DFT results

formula & space group & case & method & remark & result \\
\hline
Ag$_2$HgSnSe$_2$Te$_2$ & C2 & - & HSE & - & calculated widest gap near the Fermi level 0.402 eV; calculated gap between filled and empty levels 0.402 eV \\
ScGa$_2$AlN$_4$ & Pm & hafnium at the scandium position, 1 in 4 & DFT-LDA & doubtful: the moment doesn't fit the electron count, so bands are partly filled on this k-mesh & calculated widest gap near the Fermi level 2.745 eV; calculated gap between filled and empty levels 0.000 eV \\
Cs$_4$Fe$_4$TeI$_{15}$ & P1 & - & HSE & not the ground state & calculated widest gap near the Fermi level 0.932 eV; calculated gap between filled and empty levels 0.932 eV; largest spin moment on one atom 3.899 μB \\
In$_5$Ga$_2$As$_3$Sb$_4$ & Cm & - & PBE0 & - & calculated widest gap near the Fermi level 0.503 eV; calculated gap between filled and empty levels 0.503 eV \\